Compound	Space group	Case	Theory	Remark	Result
NaGeWO<sub>5</sub>	C2/c	-	r²SCAN+U	-	E above hull 14 meV per atom; volumetric mass density 5.87 g/cc
Hf<sub>3</sub>Te<sub>2</sub>	I4/mmm	2D form, 2-layer slab	rVV10	-	cleavage energy 0.57 J/m^2
Rh<sub>4</sub>Si<sub>3</sub>As	Pm	-	r²SCAN	-	interband ε<sub>2</sub> at 3 eV 17; interband ε<sub>2</sub> at 5 eV 11
Hf2AuZn16	R3m	-	r²SCAN	-	interband ε<sub>2</sub> at 3 eV 26; interband ε<sub>2</sub> at 5 eV 6.9
Sc<sub>2</sub>Au<sub>2</sub>CuZnAl<sub>2</sub>	P-4m2	-	GGA-PBEsol	-	lowest q = 0 optical phonon frequency ν<sub>opt</sub> (minus sign if imaginary) 33.61 cm^-1; 300 K lattice-scattering resistivity in the basal plane 20.08 uOhm cm; e-ph resistivity at room temperature (I ∥ c) 21.42 uOhm cm; λ 0.332; electronic mean free path ℓ at room temperature 9.249 nm
HfAuSi	Pnma	-	r²SCAN	-	interband ε<sub>2</sub> at 3 eV 16; interband ε<sub>2</sub> at 5 eV 12
SnSi2	Imma	-2.25% biaxial strain in the (001) plane, other dimensions held	GGA-PBEsol	-	computed band gap 0.00 eV
Li<sub>4</sub>MnOF<sub>5</sub>	C2/m	-	r²SCAN+U	-	net magnetic moment μ 0.00 μ_B/atom
ScIn(PO<sub>4</sub>)<sub>2</sub>	I-4m2	T/K = 600	r²SCAN	-	frequency below which phonons contribute 50% of κ<sub>L</sub> in 100 nm grains 104 cm^-1; frequency below which phonons contribute 90% of κ<sub>L</sub> in 100 nm grains 370 cm^-1
ZnTe(001) covered by HfGe	-	-	r²SCAN with HSE06 band edges	this method failed its lab check	n-SBH 1.08 eV; p-SBH 0.88 eV
Ba<sub>2</sub>TiSi<sub>2</sub>O<sub>8</sub>(100) [P4bm] on AlAsO<sub>4</sub>(0001) [P3<sub>1</sub>21]	-	-	r²SCAN+rVV10	-	ideal work of separation (W<sub>sep</sub>) 1.81 J/m^2; shortest interatomic distance across the interface 1.72 Å; interface dipole (ID) -1.87 eV
Cu<sub>3</sub>Mn<sub>4</sub>S<sub>8</sub>	Cm	-	r²SCAN	-	number of electrons in occupied 3d states per Cu atom 9.6; centroid of the occupied Cu 3d PDOS (E<sub>F</sub> = 0) -2.47 eV; number of electrons in occupied 3d states per Mn atom 5.3; centroid of the occupied Mn 3d PDOS (E<sub>F</sub> = 0) -3.47 eV; number of electrons in occupied 3p states per S atom 4.8; centroid of the occupied S 3p PDOS (E<sub>F</sub> = 0) -3.66 eV